DFT results

With r2SCAN+U, we obtain for CaLaO6Ti2 (Pc) a C44 of 91.1 GPa, a C55 of 91.3 GPa, a C66 of 93.1 GPa, a C15 of 12.0 GPa, a C25 of -8.5 GPa and a C35 of -2.5 GPa.
With r²SCAN, we obtain for Ho3O7Re (C222_1) a C44 of 99.3 GPa, a C55 of 86.0 GPa and a C66 of 70.8 GPa.
Calculations on Fe3Co (P4/mmm) with r²SCAN yield a C11 of 355 GPa, a C12 of 94.2 GPa, a C13 of 146 GPa, a C33 of 303 GPa, a C44 of 134 GPa and a C66 of 73.2 GPa.
With r²SCAN, we obtain for Ba2BiIrO6 (P-1) a C24 of 6.9 GPa, a C25 of -12.1 GPa, a C26 of 5.3 GPa, a C34 of -5.0 GPa, a C35 of 4.4 GPa and a C36 of -8.6 GPa.
Calculations on C12H22N2O2S2 (P-1) with r2SCAN+rVV10 yield a C24 of -1.3 GPa, a C25 of 0.0 GPa, a C26 of 1.8 GPa, a C34 of 2.0 GPa, a C35 of 3.3 GPa and a C36 of 1.8 GPa.
Calculations on Ba2Mg5Zn4 (C2/m) with r²SCAN yield a C55 of 8.4 GPa and a C66 of 17.8 GPa.
With r²SCAN, we obtain for BCuPt2 (Cmcm) a C44 of 64.7 GPa, a C55 of 74.5 GPa and a C66 of 117 GPa.
With r2SCAN+rVV10, we obtain for C19H16N2O4 (P1) a C45 of -2.5 GPa, a C46 of -0.3 GPa and a C56 of 0.7 GPa.
With r2SCAN+rVV10, we obtain for C10H12CuN4O4 (P2_1/c) a C46 of 1.6 GPa.
With r2SCAN+rVV10, we obtain for BiGaSr2Te5 (Cmc2_1) a C11 of 75.1 GPa, a C12 of 19.6 GPa, a C13 of 29.3 GPa, a C22 of 49.1 GPa, a C23 of 29.1 GPa and a C33 of 48.2 GPa.
Calculations on Ca3Ga3Ir2 (Pnma) with r²SCAN yield a C11 of 109 GPa, a C12 of 66.3 GPa, a C13 of 53.0 GPa, a C22 of 145 GPa, a C23 of 53.1 GPa and a C33 of 87.3 GPa.
Calculations on S5Sc6Se (C2/m) with r²SCAN yield a C44 of 80.4 GPa, a C55 of 79.1 GPa, a C66 of 56.7 GPa, a C15 of -30.8 GPa, a C25 of 30.2 GPa and a C35 of 0.5 GPa.